Simulation summary

| compound | case | functional | remark | result |
|---|---|---|---|---|
| ZrB2 on a Si(110) substrate | - | r²SCAN with HSE06 band edges | this method failed its lab check | electron Schottky barrier 0.39 eV; hole Schottky barrier 0.72 eV |
| I41/amd YSi2(001) on Pa-3 RuSe2(100) | - | r²SCAN+rVV10 with HSE06 band edges | this method failed a lab check: a barrier's change between two metals on one substrate | electron Schottky barrier -0.109 eV; hole Schottky barrier 1.34 eV |
| P4/mmm MnPt(001) on Amm2 BaTiO3(100) | - | r²SCAN+rVV10 with HSE06 band edges | this method failed a lab check: a barrier's change between two metals on one substrate | electron Schottky barrier 0.35 eV; hole Schottky barrier 3.17 eV |
| Ta2Si on Si(111), with segregated Mg | - | r²SCAN with HSE06 band edges | this method failed its lab check | electron Schottky barrier 0.51 eV; hole Schottky barrier 0.61 eV |
| Im-3m Fe(110) on Pnma InSbS3(001) | - | r²SCAN+rVV10 with HSE06 band edges | this method failed a lab check: a barrier's change between two metals on one substrate | electron Schottky barrier 0.208 eV; hole Schottky barrier 1.94 eV |
| FeSn(0001) (P6/mmm) contact to Ca5P3O12F(0001) (P63/m) | - | r²SCAN+rVV10 with HSE06 band edges | this method failed a lab check: a barrier's change between two metals on one substrate | electron Schottky barrier 3.70 eV; hole Schottky barrier 3.84 eV |
| LaPt5 on a 6H-SiC(000-1) substrate | - | r²SCAN with HSE06 band edges | this method failed its lab check | electron Schottky barrier 1.00 eV; hole Schottky barrier 1.91 eV |
| HfC(100) (Fm-3m) contact to Mg3Sb2(0001) (P-3m1) | - | r²SCAN+rVV10 with HSE06 band edges | this method failed a lab check: a barrier's change between two metals on one substrate | electron Schottky barrier -0.24 eV; hole Schottky barrier 0.76 eV |
| P63/mmc Tm(10-11) on P42/mnm SnO2(110) | - | r²SCAN+rVV10 with HSE06 band edges | this method failed a lab check: a barrier's change between two metals on one substrate; 4f levels left out | electron Schottky barrier -0.67 eV; hole Schottky barrier 3.52 eV |
| HoMg(100) (Pm-3m) contact to NaCl(100) (Fm-3m) | - | r²SCAN+rVV10 with HSE06 band edges | this method failed a lab check: a barrier's change between two metals on one substrate; 4f levels left out | electron Schottky barrier 0.738 eV; hole Schottky barrier 5.95 eV |
| HfSe2 monolayer on a Ti3C2Cl2 electrode | - | r²SCAN+rVV10 with HSE06 band edges | this method failed a lab check: a barrier's change between two contacts, against spectra | electron Schottky barrier 0.236 eV; hole Schottky barrier 0.900 eV |
| NiSi(010)/Si(001) interface with Te substituted for Si | 1.69×10¹⁴ cm⁻² | HSE | a nearly equal site gives another shift; this method puts another site lower; a lone dopant may differ; an idealized interface; the same calculation in r2SCAN failed its lab check | n-type Schottky barrier height 0.38 eV; p-type Schottky barrier height 0.77 eV |
| RuAl(110) on LaAlO3(11−20) (rhombohedral perovskite structure) | - | r²SCAN+rVV10 with HSE06 band edges | - | electron Schottky barrier 1.51 eV |
| ScAl3 on InGaP2(001) | - | r²SCAN with HSE06 band edges | this method failed its lab check | electron Schottky barrier 0.73 eV; hole Schottky barrier 1.01 eV |
| YSi on Si(111), with segregated As | - | r²SCAN with HSE06 band edges | this method failed its lab check | electron Schottky barrier 0.40 eV; hole Schottky barrier 0.71 eV |
| a-Ti0.8Hf0.2O2/InP insulator-semiconductor interface | - | r²SCAN with hybrid band edges | a learned potential made the glass; this method failed its lab check | conduction band offset (barrier for electrons) 1.375 eV; valence band offset (barrier for holes) 2.102 eV |
| RhPb2 on a Si(110) substrate | - | r²SCAN with HSE06 band edges | this method failed its lab check | electron Schottky barrier 0.64 eV; hole Schottky barrier 0.48 eV |
| Ti6O(0001) (P-31c) contact to InF3(0001) (R-3c) | - | r²SCAN+rVV10 with HSE06 band edges | this method failed a lab check: a barrier's change between two metals on one substrate | electron Schottky barrier 0.957 eV; hole Schottky barrier 5.48 eV |
| NbAu2 on Ge(111) | - | r²SCAN with HSE06 band edges | this method failed its lab check | electron Schottky barrier 0.57 eV; hole Schottky barrier 0.08 eV |
| Co(0001)/Y2O3(110) (bixbyite structure) interface | - | r²SCAN+rVV10 with HSE06 band edges | - | electron Schottky barrier 2.33 eV |
| Fd-3m SrPd2(110) on Pnma MoO3(100) | - | r²SCAN+rVV10 with HSE06 band edges | this method failed a lab check: a barrier's change between two metals on one substrate | electron Schottky barrier 0.245 eV; hole Schottky barrier 2.96 eV |
| Ag(001)/ZrO2(001) (tetragonal zirconia structure) interface | - | r²SCAN+rVV10 with HSE06 band edges | - | electron Schottky barrier 0.98 eV |
| Ru(0001)/MgF2(110) (rutile structure) interface | - | r²SCAN+rVV10 with HSE06 band edges | - | electron Schottky barrier 3.16 eV |
| Pm-3m NiAl(110) on F-43m GaSb(110) | - | r²SCAN+rVV10 with HSE06 band edges | this method failed a lab check: a barrier's change between two metals on one substrate | electron Schottky barrier 0.356 eV; hole Schottky barrier 0.258 eV |
| ZrSe2 monolayer on a VS2 electrode | - | r²SCAN+rVV10 with HSE06 band edges | this method failed a lab check: a barrier's change between two contacts, against spectra | electron Schottky barrier 0.60 eV; hole Schottky barrier 0.442 eV |
| WP2(021) (Cmc21) contact to MgH2(110) (P42/mnm) | - | r²SCAN+rVV10 with HSE06 band edges | this method failed a lab check: a barrier's change between two metals on one substrate | electron Schottky barrier 1.22 eV; hole Schottky barrier 3.66 eV |
| P-6m2 WN(10-10) on Fm-3m RbH(100) | - | r²SCAN+rVV10 with HSE06 band edges | this method failed a lab check: a barrier's change between two metals on one substrate | electron Schottky barrier 3.44 eV; hole Schottky barrier 0.463 eV |
| WSi2(110) (I4/mmm) contact to Al2O3(01-12) (R-3c), lattice match 2 | - | r²SCAN+rVV10 with HSE06 band edges | this method failed a lab check: a barrier's change between two metals on one substrate | electron Schottky barrier 3.40 eV; hole Schottky barrier 4.80 eV |
| W(110)/Sc2Si2O7(111) (thortveitite structure) interface | - | r²SCAN+rVV10 with HSE06 band edges | - | electron Schottky barrier 2.09 eV |
| monolayer MoTe2 on Bi(0001) | - | r²SCAN+rVV10 with HSE06 band edges | this method failed a lab check: a barrier's change between two contacts, against spectra | electron Schottky barrier 0.321 eV; hole Schottky barrier 1.06 eV |
| WSi2N4 monolayer on a Ru(11-20) electrode | - | r²SCAN+rVV10 with HSE06 band edges | this method failed a lab check: a barrier's change between two contacts, against spectra | electron Schottky barrier 0.615 eV; hole Schottky barrier 2.08 eV |
| Sc2Sb on a Ge(100) substrate | - | r²SCAN with HSE06 band edges | this method failed its lab check | electron Schottky barrier 0.19 eV; hole Schottky barrier 0.46 eV |